Simulation summary

r2SCAN shifted to the HSE06 gap gives tialite (TiAl₂O₅) a direct-transition absorption onset at α = 1 × 10⁴ cm⁻¹ of 5.10 eV, a calculated excess of the optical onset over the energy gap of 0.34 eV, a direct-transition absorption onset at α = 10 × 10⁴ cm⁻¹ of 5.47 eV, an absorption coefficient at 589 nm from direct transitions of 0.00 per μm and a η_max of an ideal 0.5 μm thick solar cell (direct transitions only) of 0.0 %.
WC predicts that Ni₃Sb (space group I4/mmm) has a DOS within ~0.2 eV of E_F of 0.768 states/eV per atom and an average band velocity magnitude at E_F of 3.849 10⁵ m/s.
r2SCAN predicts that Zn₂AuMg (space group Pmmn) has an abs(C_Q) for Zn of 3.08 MHz and a highest Zn NQR frequency of 0.817 MHz.
r2SCAN predicts that Ca2CuAuP2 (space group P-6m2) has an Au–P nearest-neighbor distance of 2.40 Å, a Cu–P nearest-neighbor distance of 2.40 Å and a Ca–Cu nearest-neighbor distance of 3.09 Å.
r2SCAN gives SnHf₂B (space group P6₃/mmc) (remark: metallic, and in good metals electrons carry most of the heat) a B/G ratio of 1.40, a longitudinal elastic wave velocity (v_l) of 4.70 km s⁻¹, a v_t of 2.84 km s⁻¹, a mean sound velocity v_m of 3.14 km s⁻¹, a T_Debye of 353 K and a κ_L,min of 0.82 W/(m K).
r2SCAN predicts that MnVTi (space group Imma) has an abs(C_Q) for V of 3.01 MHz, a highest V NQR frequency of 0.644 MHz, a Mn-site V_zz of -2.66 ×10²¹ V/m², a Mn-site field-gradient asymmetry parameter of 0.22, an abs(C_Q) for Mn of 21.2 MHz and a highest Mn NQR frequency of 6.30 MHz.
r2SCAN+rVV10 predicts that VSb2Se4 (space group C2/m) (at 600 K) has a cubic anharmonicity of the forces at classical thermal amplitudes as a percentage of the harmonic term of 29, a Γ_4ph as a percentage of Γ_total for heat-carrying phonons of 13 and a tunnelling contribution as a percentage of thermal conductivity of 16.
r2SCAN shifted to the HSE06 gap predicts that Pt₂PdSrO₆ (space group Cmmm) has a n_∞ of 2.77, an ε_∞ of 7.65, a refractive index at 589 nm of 3.11, a long-wavelength birefringence of 0.063, a birefringence at 589 nm of 0.199 and a direct-transition absorption onset at α = 1 × 10⁴ cm⁻¹ of 1.85 eV.
r2SCAN predicts that Os₃Mo (space group Pmmn) (+0.75% biaxial strain in the (100) plane) has a DOS within ~0.2 eV of E_F of 0.749 states/eV per atom, an E_strain of 3.698 meV/atom and an average of the two in-plane principal stresses (tension taken as positive) of 5.379 GPa.
PBEsol predicts that Pt₃Mo (space group I4/mmm) has a DOS within ~0.4 eV of E_F of 0.783 states/eV per atom.
r2SCAN+rVV10 gives AgLa₄Se₂S (space group P2/m) (remark: metallic, and in good metals electrons carry most of the heat) a B/G ratio of 2.46, a longitudinal elastic wave velocity (v_l) of 4.13 km s⁻¹, a v_t of 2.12 km s⁻¹, a mean sound velocity v_m of 2.38 km s⁻¹, a T_Debye of 233 K and a κ_L,min of 0.51 W/(m K).
HSE06 with spin–orbit coupling predicts that holes in LiBeAs (space group P4/nmm) has a (PF/τ)_max (300 K) of 17 ×10¹⁰ W/(m K² s), a (PF/τ)_max (600 K) of 42 ×10¹⁰ W/(m K² s) and a (PF/τ)_max (900 K) of 71 ×10¹⁰ W/(m K² s).
B3LYP gives defect chalcopyrite Ga₂HgS₄ an E_f of -0.6 eV atom⁻¹.
r2SCAN+U gives TcTi₂Sr₃O₉ (space group C2/c) an E(lowest collinear) − E(spin spiral) of 6.7 meV per magnetic atom, a spin rotation per unit length along the spiral propagation direction of 207 ° per nm and a spin-spiral wavelength λ of 17 Å.
r2SCAN+U predicts that InNiTl₂F₆ (space group Fm3̄m) has a site-resolved magnetic moment (Ni) of 1.66 μB and a site-resolved magnetic moment (In) of -0.16 μB.
rev-vdW-DF2 predicts that La₂SBr₂ (space group R3̄m) has a density of 5.18 g/cc, a formation energy with respect to competing phases of -20 meV/atom and a total DOS at the Fermi energy of 0.40 per eV per atom.
r2SCAN+U gives the (0001) MnGeO₃ ilmenite surface a surface IP of 4.5 eV.
HSE06 gives C₁₃H₁₄BrNO₃S (space group P1̄) a calculated direct gap E_g^dir of 4.98 eV and a calculated energy gap including spin-orbit interaction of 4.97 eV.
rev-vdW-DF2 predicts that SnPt2S2Se4 (space group P3m1) (+1.5% uniaxial strain along [0001]) has a volume of 22 Å3/atom.
r2SCAN predicts that Sc6IrSe2 (space group P-62m) has a Fermi-level density of states of 0.93 per eV per atom.
PBEsol gives TaRbSe₂ (space group P6̄m2) a softest optical mode frequency at q = 0 (negative if unstable) of 73.85 1/cm.
r2SCAN+rVV10 predicts that PdCu₃(100) grown on Hf₂N₂S(011̄1) has a shortest interatomic distance across the interface of 2.08 Å and an interfacial dipole energy of 0.56 eV.
r2SCAN predicts that the (1 0 0) Al₃Zr₂ surface (space group Fdd2) (top layer ZrAl, then Al) has an average surface stress (f_xx + f_yy)/2 (positive in tension) of 1.3 N/m.
r2SCAN gives Co₂MnCr (space group P4/mmm) an interband ε_2 at 0.5 eV of 33, an interband ε_2 at 0.75 eV of 24, an interband ε_2 at 1 eV of 20, an interband ε_2 at 1.25 eV of 22, an interband ε_2 at 1.5 eV of 31 and an interband ε_2 at 2 eV of 38.